We ran AM05 on HfTi₂Ga₃ (P-3m1) and found that its mean density of states in a window of roughly ±0.2 eV centred on EF is 0.944 states/eV per atom.
We ran HSEsol on a (110)-oriented surface of Ag₂In₃ (C2/m) (9.0 Å film) (remark: doubtful) and found that its mean density of states in a window of roughly ±0.2 eV centred on EF is 0.286 states/eV per atom.
When B2 nickel monoaluminide is calculated with MS-PBEl, the mean density of states in a window of roughly ±0.2 eV centred on EF is 0.414 states/eV per atom and the average vF is 7.022 10⁵ m/s.
We ran LDA (VWN) on B20 PtAl (P2₁3) and found that its mean density of states in a window of roughly ±0.2 eV centred on EF is 0.209 states/eV per atom.
We ran HSEsol on Pt₃Se₄Te₂ (P3m1) (+1.6% uniaxial strain along [11-20], other dimensions held) and found that its mean density of states in a window of roughly ±0.2 eV centred on EF is 0.236 states/eV per atom.
When Zn₂GaAl (C2/m) (at 12 GPa) is calculated with HISS, the mean density of states in a window of roughly ±0.2 eV centred on EF is 0.242 states/eV per atom and the average vF is 15.91 10⁵ m/s.
When NiAs-type aluminum arsenide (+1% uniaxial strain along [0001]) is calculated with OFR2, the mean density of states in a window of roughly ±0.2 eV centred on EF is 0.207 states/eV per atom, the average vF is 6.257 10⁵ m/s, the strain energy is 0.456 meV/atom and the uniaxial stress (tension positive) is 0.882 GPa.
When RuMo₂Si₂ (C2/m) is calculated with r²SCAN, the mean density of states in a window of roughly ±0.2 eV centred on EF is 0.655 states/eV per atom.
We ran GGA-PBEsol on Ta7V (Pmmm) and found that its mean density of states in a window of roughly ±0.2 eV centred on EF is 1.396 states/eV per atom.
We ran SG4 on La3Zn2Ge (P4/mmm) and found that its mean density of states in a window of roughly ±0.2 eV centred on EF is 0.948 states/eV per atom.
We ran rev-vdW-DF2 on PtTe (R-3m) (+0.75% shear strain between [11-20] and [1-100]) and found that its mean density of states in a window of roughly ±0.2 eV centred on EF is 0.482 states/eV per atom, its average vF is 7.886 10⁵ m/s, its strain energy is 0.150 meV/atom and its τ_shear is 0.274 GPa.
We ran DFT-LDA on Hf₃C₂N (P-3m1) and found that its mean density of states in a window of roughly ±0.2 eV centred on EF is 0.160 states/eV per atom.